Computed values

crystal & space group & functional & result \\
\hline
Ag4PbSiS6 & Cm & MS1 & cell volume 568.5 Å³; number of formula units Z 2; volume per atom 23.69 Å³ \\
Ta2Si2CGe3 & Cmm2 & r2SCAN & cell volume 278.6 Å³; number of atoms in the cell 16 \\
PbSnBa$_{2}$O$_{6}$ & P4/mmm & PBEsol & cell volume (Z = 1) 148.7 Å³; volume per atom 14.87 Å³ \\
AuSb$_{2}$S$_{2}$ & P2$_{1}$/m & r2SCAN+rVV10 & cell volume 260.5 Å³; number of formula units Z 2; volume per atom 26.05 Å³ \\
CsI$_{2}$ & C2/m & HSE06 & cell volume (12 atoms) 712.5 Å³; volume per atom 59.38 Å³ \\
copper trifluoride (CuF$_{3}$) & P6$_{3}$22 & PBEsol+D3(BJ) & cell volume 83.96 Å³; number of atoms in the cell 8; volume per atom 10.50 Å³ \\
ordered SrAgP$_{0.5}$As$_{0.5}$ & P-6m2 & HSE06 & cell volume (6 atoms) 145.5 Å³ \\
titanium(IV) oxide (TiO$_{2}$) & P-31m & HSE06 & cell volume (Z = 3) 90.63 Å³; volume per atom 10.07 Å³ \\
ordered Ge$_{0.5}$Sn$_{0.5}$S$_{0.75}$Se$_{0.25}$ & R3m & PBEsol & cell volume (hexagonal axes) 530.2 Å³; number of atoms in the cell 24; volume per atom 22.09 Å³ \\
Al$_{5}$Ga$_{6}$ & C2/m & r2SCAN & cell volume (22 atoms) 385.7 Å³ \\
Al$_{5}$Ni & P2/m & PET-OMat-S (machine-learned potential) & cell volume (6 atoms) 89.43 Å³ \\
Mn$_{2}$Rh$_{2}$SbPb$_{3}$ & Pm & MACE-MPA-0 (machine-learned potential) & cell volume (Z = 1) 178.5 Å³; volume per atom 22.31 Å³ \\
Al$_{2}$TaTi & Amm2 & SevenNet-l3i5 (machine-learned potential) & cell volume (Z = 6) 398.2 Å³ \\
LuCo2GeSi & I4mm & MACE-MPA-0 (machine-learned potential) & cell volume 148.6 Å³; number of formula units Z 2 \\
CuZr2Te4 & Fd-3m & r2SCAN+rVV10 & cell volume (Z = 8) 1583 Å³ \\
Mn2CoNiAs2 & P-4m2 & r2SCAN & cell volume (Z = 1) 86.58 Å³ \\
Cu$_{3}$Ru & Pm-3m & r2SCAN+rVV10 & cell volume (Z = 1) 48.26 Å³ \\
Al$_{2}$GaP$_{3}$ & C222 & r2SCAN & cell volume (24 atoms) 491.2 Å³ \\
scandium monotelluride (ScTe) & Cmcm & r2SCAN & cell volume (Z = 8) 408.0 Å³ \\
ordered Cd$_{0.25}$Hg$_{0.75}$S$_{0.75}$Se$_{0.25}$ & R3m & Stillinger-Weber (force field) & cell volume (hexagonal axes) 618.3 Å³; number of atoms in the cell 24 \\
AlGa$_{3}$In$_{2}$P$_{6}$ & P3m1 & MS1 & cell volume 268.3 Å³; number of atoms in the cell 12 \\
ZnPt$_{2}$ScLa & I-4m2 & PET-OMAD-S (machine-learned potential) & cell volume (10 atoms) 203.8 Å³; volume per atom 20.38 Å³ \\
BaAl2Se2S2 & Cccm & HSE06 & cell volume (Z = 4) 774.5 Å³ \\
ordered GaSe$_{0.5}$S$_{0.5}$ & Pmn2$_{1}$ & rVV10 & cell volume (16 atoms) 385.4 Å³ \\